Calculated properties

formula  symmetry  system  method  remark  result
K4MnCl6  Im-3m  Br-on-Cl substitution, 1 of 18 replaced  DD-r²SCANH  -  calculated largest energy gap near the Fermi level 6.791 eV; calculated occupied-unoccupied gap 6.791 eV; total magnetization of the cell 15 μ_B; maximum site-projected spin moment 4.688 μ_B
Y15HfO24  C2  -  DFT-r2SCAN  -  saturation magnetisation μ_0M_s 0.020 T; spin polarisation at the Fermi level 100 %
CS2  P4_2/mnm  at 0.5 GPa  r²SCAN+D3(BJ)  -  calculated E_gap 2.95 eV
AcAl3(BO3)4  R32  -  DFT-r2SCAN  -  effective mass of electrons 1.40 m0
CuRuTeO6  C2/c  absolute temperature 300 K  DFT-r2SCAN  -  median phonon group velocity (heat-carrying modes, minimum-κ direction) 1.7 km/s; κ-weighted median phonon lifetime for transport along the least conductive direction 8.1 ps
CsKNa3H5  Cm  -  DFT (LDA)  doubtful: the cell and its end members may not have kept one structure  mixing enthalpy with respect to C2/m CsK4H5 and C2/m CsNa4H5 19.55 meV atom⁻¹
La2Cu2O2TeSe  P4mm  -  r²SCAN + spin-orbit coupling  -  intrinsic a-axis conductivity normalised by the relaxation time τ at 900 K 0.00077 ×10¹⁸ per Ω m s; intrinsic electrical conductivity in the c direction divided by the relaxation time at 900 K 9.5e-05 ×10¹⁸ per Ω m s
Ca3AsP  P21/c  -  HSE06 + spin-orbit coupling  -  σ/τ (undoped, best-conducting axis, 900 K) 0.00069 ×10¹⁸ per Ω m s; undoped electrical conductivity over relaxation time along the second principal axis at 900 K 0.00058 ×10¹⁸ per Ω m s; electrical conductivity divided by relaxation time (undoped, third-best conducting axis, 900 K) 0.00047 ×10¹⁸ per Ω m s
BaPb3O4  I4mm  ε_[100] = +0.75%, uniaxial  MN15  -  calculated E_gap 4.21 eV
SrCa2As2  P-3m1  -  PBEsol+D3(BJ)  -  calculated E_gap 1.49 eV
Y2TeS2  Immm  absolute temperature 300 K  r²SCAN+rVV10  -  a-axis phonon thermal conductivity κ_ph 5.5 W/(m·K); κ_lat (b axis) 5.6 W/(m·K); κ_L,c 3.3 W/(m·K)
MnSnGeO6  P42nm  -  r²SCAN+U  -  per-atom electron population of the occupied Ge(4s) states 0.6; normalized first moment of the occupied Ge 4s projected density of states about the VBM -8.23 eV; per-atom electron population of the occupied Ge(4p) states 0.9; normalized first moment of the occupied Ge 4p projected density of states about the VBM -5.13 eV; per-atom electron population of the occupied O(2p) states 5.0; normalized first moment of the occupied O 2p projected density of states about the VBM -3.14 eV